First-principles data

When the In0.0625Al0.4375Ga0.5As/In0.625Al0.25Ga0.125P heterojunction on InP(001) is calculated with HSE06 + spin-orbit coupling, the conduction band offset E_c(second layer) − E_c(first layer) is 0.0415 eV, the valence band offset E_v(first layer) − E_v(second layer) is 0.365 eV, the theoretical energy gap of the first layer is 1.32 eV and the theoretical energy gap of the second layer is 1.73 eV. When the Al0.1875Ga0.8125As0.8125P0.1875/gallium arsenide heterojunction on GaAs(001) is calculated with HSE06 + spin-orbit coupling, the conduction band offset E_c(second layer) − E_c(first layer) is -0.214 eV, the valence band offset E_v(first layer) − E_v(second layer) is -0.166 eV, the theoretical energy gap of the first layer is 1.684 eV and the theoretical energy gap of the second layer is 1.304 eV. When the AlAsP (12.5% P)/gallium arsenide heterojunction on GaAs(001) is calculated with HSE06 + spin-orbit coupling, the conduction band offset E_c(second layer) − E_c(first layer) is -0.0305 eV, the valence band offset E_v(first layer) − E_v(second layer) is -0.639 eV, the theoretical energy gap of the first layer is 1.97 eV and the theoretical energy gap of the second layer is 1.30 eV. When the gallium arsenide/AlGaAs (37.5% Al) heterojunction on GaAs(110) is calculated with HSE06 + spin-orbit coupling, the conduction band offset E_c(second layer) − E_c(first layer) is 0.295 eV, the valence band offset E_v(first layer) − E_v(second layer) is 0.212 eV, the theoretical energy gap of the first layer is 1.304 eV and the theoretical energy gap of the second layer is 1.811 eV. When InAs/In0.875Ga0.125As0.3125P0.6875 on InP(001) is calculated with HSE06 + spin-orbit coupling, the conduction band offset E_c(second layer) − E_c(first layer) is 0.331 eV, the valence band offset E_v(first layer) − E_v(second layer) is 0.415 eV, the theoretical energy gap of the first layer is 0.319 eV and the theoretical energy gap of the second layer is 1.064 eV. We ran HSE06 + spin-orbit coupling on the InGaAs (56.25% In)/In0.375Ga0.625As0.75Sb0.25 heterojunction on InP(001) and found that its conduction band offset E_c(second layer) − E_c(first layer) is 0.141 eV, its valence band offset E_v(first layer) − E_v(second layer) is -0.291 eV, its theoretical energy gap of the first layer is 0.601 eV and its theoretical energy gap of the second layer is 0.451 eV. We ran HSE06 + spin-orbit coupling on the AlGaAs (81.25% Al)/AlGaAs (93.75% Al) heterojunction on GaAs(001) and found that its conduction band offset E_c(second layer) − E_c(first layer) is -0.071 eV, its valence band offset E_v(first layer) − E_v(second layer) is 0.072 eV, its theoretical energy gap of the first layer is 1.967 eV and its theoretical energy gap of the second layer is 1.968 eV. When the GaAsP (12.5% P)/AlAsP (50% P) heterojunction on GaAs(001) is calculated with HSE06 + spin-orbit coupling, the conduction band offset E_c(second layer) − E_c(first layer) is -0.200 eV, the valence band offset E_v(first layer) − E_v(second layer) is 0.722 eV, the theoretical energy gap of the first layer is 1.401 eV and the theoretical energy gap of the second layer is 1.923 eV. We ran a dielectric-dependent hybrid + spin-orbit coupling on the β-(Al0.125Ga0.875)2O3/β-Al1.25In0.5Ga0.25O3 heterojunction on β-(Al0.125Ga0.875)2O3(010) and found that its conduction band offset E_c(second layer) − E_c(first layer) is 0.150 eV, its theoretical energy gap of the first layer is 5.310 eV and its theoretical energy gap of the second layer is 5.615 eV. When AlAs/Al0.4375Ga0.5625As on AlAs(110) is calculated with HSE06 + spin-orbit coupling, the conduction band offset E_c(second layer) − E_c(first layer) is 0.229 eV, the valence band offset E_v(first layer) − E_v(second layer) is -0.334 eV, the theoretical energy gap of the first layer is 1.992 eV and the theoretical energy gap of the second layer is 1.888 eV. We ran HSE06 + spin-orbit coupling on the InGaP (12.5% In)/AlAsP (87.5% P) heterojunction on GaP(001) and found that its conduction band offset E_c(second layer) − E_c(first layer) is -0.562 eV, its valence band offset E_v(first layer) − E_v(second layer) is 0.530 eV, its theoretical energy gap of the first layer is 2.106 eV and its theoretical energy gap of the second layer is 2.074 eV. When the AlGaAs (50% Al)/GaAsP (31.25% P) heterojunction on GaAs(110) is calculated with HSE06 + spin-orbit coupling, the conduction band offset E_c(second layer) − E_c(first layer) is -0.255 eV, the valence band offset E_v(first layer) − E_v(second layer) is -0.183 eV, the theoretical energy gap of the first layer is 1.94 eV and the theoretical energy gap of the second layer is 1.50 eV. When In0.3125Ga0.6875As/AlAs on GaAs(001) is calculated with HSE06 + spin-orbit coupling, the conduction band offset E_c(second layer) − E_c(first layer) is 0.400 eV, the valence band offset E_v(first layer) − E_v(second layer) is 0.693 eV, the theoretical energy gap of the first layer is 0.878 eV and the theoretical energy gap of the second layer is 1.971 eV. We ran HSE06 + spin-orbit coupling on the indium phosphide/In0.75Ga0.25As0.0625P0.9375 heterojunction on InP(001) and found that its conduction band offset E_c(second layer) − E_c(first layer) is 0.023 eV, its valence band offset E_v(first layer) − E_v(second layer) is -0.118 eV, its theoretical energy gap of the first layer is 1.384 eV and its theoretical energy gap of the second layer is 1.289 eV. When the gallium nitride/AlGaN (25% Al) heterojunction on GaN(0001) is calculated with HSE06 + spin-orbit coupling, the conduction band offset E_c(second layer) − E_c(first layer) is 0.278 eV, the theoretical energy gap of the first layer is 3.22 eV and the theoretical energy gap of the second layer is 3.68 eV. As measured, the interface of GaN with Al0.25Ga0.75N has a conduction band offset of 0.36 eV (in size). We ran HSE06 + spin-orbit coupling on the AlGaAs (31.25% Al)/AlGaAs (12.5% Al) heterojunction on AlAs0.75P0.25(001) and found that its conduction band offset E_c(second layer) − E_c(first layer) is -0.171 eV, its valence band offset E_v(first layer) − E_v(second layer) is -0.108 eV, its theoretical energy gap of the first layer is 1.75 eV and its theoretical energy gap of the second layer is 1.47 eV. We ran HSE06 + spin-orbit coupling on the Al0.1875Ga0.8125P0.5625Sb0.4375/indium arsenide heterojunction on In0.625Ga0.375As(001) and found that its conduction band offset E_c(second layer) − E_c(first layer) is -0.807 eV, its valence band offset E_v(first layer) − E_v(second layer) is 0.118 eV, its theoretical energy gap of the first layer is 1.01 eV and its theoretical energy gap of the second layer is 0.325 eV. When Hg0.125Cd0.875Te/MgSe0.25Te0.75 on CdTe(001) is calculated with HSE06 + spin-orbit coupling, the conduction band offset E_c(second layer) − E_c(first layer) is 0.975 eV, the valence band offset E_v(first layer) − E_v(second layer) is 0.701 eV, the theoretical energy gap of the first layer is 1.013 eV and the theoretical energy gap of the second layer is 2.689 eV. When Al0.25Ga0.75Sb/InAs0.875Sb0.125 on GaSb(001) is calculated with HSE06 + spin-orbit coupling, the conduction band offset E_c(second layer) − E_c(first layer) is -1.071 eV, the valence band offset E_v(first layer) − E_v(second layer) is 0.327 eV, the theoretical energy gap of the first layer is 0.880 eV and the theoretical energy gap of the second layer is 0.135 eV. When the In0.6875Al0.3125As0.75Sb0.25/GaAsSb (87.5% Sb) heterojunction on GaAs0.125Sb0.875(001) is calculated with HSE06 + spin-orbit coupling, the conduction band offset E_c(second layer) − E_c(first layer) is 0.315 eV, the valence band offset E_v(first layer) − E_v(second layer) is -0.411 eV, the theoretical energy gap of the first layer is 0.667 eV and the theoretical energy gap of the second layer is 0.570 eV. We ran a dielectric-dependent hybrid + spin-orbit coupling on the potassium metaantimonate/Sr0.5Ca0.5Sn0.5Ti0.5O3 heterojunction on SrTiO3(001) (remark: this method failed a lab check: barrier for electrons) and found that its conduction band offset E_c(second layer) − E_c(first layer) is 3.964 eV. We ran HSE06 + spin-orbit coupling on the InAlAs (68.75% In)/GaAsSb (25% Sb) heterojunction on InP(001) and found that its conduction band offset E_c(second layer) − E_c(first layer) is 0.000 eV, its valence band offset E_v(first layer) − E_v(second layer) is -0.403 eV, its theoretical energy gap of the first layer is 1.003 eV and its theoretical energy gap of the second layer is 0.600 eV. We ran HSE06 + spin-orbit coupling on the AlGaN (50% Al)/AlGaN (25% Al) heterojunction on Al0.5Ga0.5N(0001) and found that its conduction band offset E_c(second layer) − E_c(first layer) is -0.300 eV, its theoretical energy gap of the first layer is 4.297 eV and its theoretical energy gap of the second layer is 3.803 eV. We ran HSE06 + spin-orbit coupling on the CdSSe (62.5% Se)/Cd0.6875Mg0.3125S0.75Te0.25 heterojunction on InP(001) and found that its conduction band offset E_c(second layer) − E_c(first layer) is 0.451 eV, its valence band offset E_v(first layer) − E_v(second layer) is -0.167 eV, its theoretical energy gap of the first layer is 1.550 eV and its theoretical energy gap of the second layer is 1.835 eV.